Ag₃Sn with 5/18 of the Ag sublattice occupied by Ni and 2/6 of the Sn sublattice by Sb was studied in r²SCAN (remark: it fails the test of stability), where its reaction volume change ΔV/V0 (elements → compound) equals -8.64 %, its ΔfH equals 0.0272 eV/atom and its energy relative to competing phases equals 0.15 eV/atom.
Co2Te2BrCl in Pmm2 was studied in r²SCAN+rVV10, where its energy above hull (E_hull) equals 154 meV/atom, its cohesive energy equals 3.33 eV/atom, its density of states at the Fermi level equals 0.16 per eV per atom, its band value of the electronic specific heat coefficient equals 2.22 mJ/(mol K²), its mass per unit volume equals 6.07 g/cc and its SOC-corrected formation energy equals -0.364 eV/atom.
Within PBEsol+DMFT, rhombohedral Ga₄NiCo₂Ir in R3̄m is found to have an electronic heat capacity coefficient of 37.744 mJ/(mol K²).
orthorhombic Ni₇PtCuRu₃ in Pmmm was studied in PBEsol+DMFT, where its electronic heat capacity coefficient equals 78.67 mJ/(mol K²).
V3Ru5CuGe in R3m (element: Ge) was studied in a learned potential, harmonic, on a structure that the potential relaxed and DFT didn't, where its upper-to-lower edge frequency ratio of the lowest phonon band gap (machine-learning potential, 1 if no gap) equals 1, its EZP (ML potential) equals 37.5 meV/atom, its harmonic lattice entropy at 298 K from ML force field phonons equals 279 J/(mol K), its germanium phonon band centre from a machine-learned interatomic potential equals 201 cm⁻¹ and its MLIP-predicted per-axis RMS thermal displacement of Ge atoms at 298 K equals 0.061 Å.
Within r²SCAN, Y8As4PS3 in R-3m is found to have an energy above hull (E_hull) of 8 meV/atom, a cohesive energy of 5.58 eV/atom, a density of states at the Fermi level of 0.28 per eV per atom, a band value of the electronic specific heat coefficient of 10.7 mJ/(mol K²) and a mass per unit volume of 5.11 g/cc.
NbPd2 in Immm was studied in r²SCAN, where its frequency of the lowest Γ-point optical mode (negative values denote imaginary frequencies) equals 134.2 cm⁻¹, its average linear thermal expansion coefficient at 300 K equals 9.221 10⁻⁶/K, its macroscopic Grüneisen parameter at 300 K equals 2.274, its molar heat capacity at constant pressure and 300 K equals 74.01 J/(mol K) and its 298.15 K entropy equals 103.95 J/(mol K).
Within r²SCAN, Sc2GaAl3 in Fmmm is found to have an energy above hull (E_hull) of 33 meV/atom, a cohesive energy of 4.15 eV/atom, a density of states at the Fermi level of 0.35 per eV per atom, a band value of the electronic specific heat coefficient of 4.92 mJ/(mol K²) and a mass per unit volume of 3.71 g/cc.
Within r²SCAN+rVV10, amorphous zirconium aluminum hafnium oxynitride (Zr₀.₄₂Al₀.₃Hf₀.₂₈O₁.₅₈₆N₀.₁₇₆) (remark: a learned potential made the glass) is found to have a lattice vibrational entropy at 300 K of 2.13 k_B per atom and a zero-point energy (ZPE) of 74.2 meV/atom.
AgCuO2 in Pmna was studied in PBEsol+DMFT, where its electronic heat capacity coefficient equals 10.356 mJ/(mol K²).
tetragonal FeLaNaO₄ in I4mm was studied in r²SCAN+U, where its energy above hull (E_hull) equals 52 meV/atom, its density of states at the Fermi level equals 0.10 per eV per atom, its band value of the electronic specific heat coefficient equals 1.54 mJ/(mol K²) and its mass per unit volume equals 5.34 g/cc.
Within r²SCAN+U, trigonal CoGeTeO₆ in P3̄1c is found to have a vibrational entropy S_vib at T = 50 K of 6.3 J/(mol K), a vibrational entropy S_vib at T = 100 K of 29.7 J/(mol K), a vibrational entropy S_vib at T = 200 K of 88.2 J/(mol K), a vibrational entropy S_vib at T = 298 K of 144.0 J/(mol K), a vibrational entropy S_vib at T = 600 K of 272.7 J/(mol K) and a vibrational entropy S_vib at T = 1000 K of 380.7 J/(mol K).
ErFe4Al9Si6 in P42/nmc was studied in r²SCAN, where its energy above hull (E_hull) equals 0.0 meV/atom, its density of states at the Fermi level equals 0.05 per eV per atom, its band value of the electronic specific heat coefficient equals 2.4 mJ/(mol K²) and its mass per unit volume equals 4.80 g/cc.
orthorhombic NiCoRhTi in Pmmm was studied in PBEsol+DMFT, where its electronic heat capacity coefficient equals 20.612 mJ/(mol K²).
orthorhombic Ni₄Zr₂HfGe₂Si₂ in Immm was studied in PBEsol+DMFT, where its electronic heat capacity coefficient equals 8.04 mJ/(mol K²).
tetragonal ZnAg₅ in P4/mmm was studied in r²SCAN, where its energy above hull (E_hull) equals 7 meV/atom, its cohesive energy equals 2.65 eV/atom, its density of states at the Fermi level equals 0.25 per eV per atom, its band value of the electronic specific heat coefficient equals 3.60 mJ/(mol K²) and its mass per unit volume equals 10.02 g/cc.